Calculated properties

AgCuAl (P3m1) was studied in PBEsol, where its ρ<sub>0λ</sub> averaged over transport directions equals 9.054 10⁻¹⁶ Ω m², its (ρλ)_ab equals 8.986 10⁻¹⁶ Ω m², its bulk resistivity × MFP, c direction equals 9.193 10⁻¹⁶ Ω m², its polycrystalline Poisson's ratio ν (Hill average) equals 0.353, its isotropic aggregate V<sub>P</sub> equals 4.789 km/s and its shear sound speed (polycrystalline) equals 2.282 km/s. LiGa2 (Fm-3m) (on the lattice of AuGa2) was studied in r2SCAN, where its ρ<sub>0λ</sub> averaged over transport directions equals 7.559 10⁻¹⁶ Ω m². Within PBEsol, VNbCP (No. 160) is found to have a ρ<sub>0λ</sub> averaged over transport directions of 10.61 10⁻¹⁶ Ω m², a (ρλ)_ab of 9.324 10⁻¹⁶ Ω m², a bulk resistivity × MFP, c direction of 14.64 10⁻¹⁶ Ω m², a polycrystalline Poisson's ratio ν (Hill average) of 0.287, an isotropic aggregate V<sub>P</sub> of 7.719 km/s and a shear sound speed (polycrystalline) of 4.219 km/s.